Calculated properties

P63/mmc Zr2InN(0001) on I4/mmm Bi2O2Te(101) was studied in r2SCAN+rVV10, where its shortest film–substrate distance equals 2.05 Å.
Within r2SCAN with HSE06 band edges, V_Ca in rhombohedral Ba2CaC6O6N6 (No. 148) (remark: further charges may be stable) is found to have a (−1/−2) level relative to the valence band maximum of 1.76 eV and a (−1/−2) level's depth below the conduction band minimum of 4.27 eV.
Within r²SCAN, orthorhombic Mg5TiPt6 (No. 71) is found to have a Bader partial charge averaged over Mg sites of 1.62 e, a Bader partial charge averaged over Ti sites of 1.64 e and a Bader partial charge averaged over Pt sites of -1.62 e.
rhombohedral NiZrF6 (No. 148) was studied in r2SCAN+U, where its electron effective mass in the ab plane equals 33 m_0 and its electron m* (∥ c) equals 26 m_0.
Within r2SCAN+U+rVV10, MnN2F4 (C2/m) is found to have an E_above_hull of 75 meV/atom and a D_calc of 2.69 g/cm^3.
orthorhombic CsRa2BiO5 (No. 71) was studied in r2SCAN + spin-orbit coupling, where its spin-orbit-induced spin splitting in the valence band equals 0.00 meV, its k-linear spin-splitting coefficient of the valence band equals 0.00 eV Å, its energy separation of the spin-split conduction bands equals 0.00 meV and its spin-splitting coefficient α for conduction electrons equals 0.00 eV Å.
tetragonal Ta4GeP (No. 124) was studied in r²SCAN, where its Bader partial charge averaged over Ta sites equals 0.73 e, its Bader partial charge averaged over Ge sites equals -1.27 e and its Bader partial charge averaged over P sites equals -1.64 e.
triclinic Ag3ZnIn (No. 2) was studied in r²SCAN, where its principal EFG component V_zz at the In site equals -2.21 ×10²¹ V/m², its In-site field-gradient asymmetry parameter equals 0.95, its magnitude of e²qQ/h at the In site equals 41.3 MHz and its max. NQR freq. (In) equals 6.35 MHz.